PBEsol gives Sr₂HfPbO₆ in #225 a unit-cell volume (Z = 4) of 574.6 Å³.
PBE gives RuRhCo2 in C2/m a unit-cell volume of 100.2 Å³, a number of formula units Z of 2 and a volume per atom of 12.53 Å³.
OFR2 predicts that TiCoSi in #189 has a unit-cell volume (9 atoms) of 113.3 Å³.
MACE-MPA-0 (machine-learned potential) predicts that NbSi₄C₅ in #44 has a unit-cell volume of 224.7 Å³ and a number of formula units Z of 2.